- TiP (#225): HSE12s calculated band gap 0.0 eV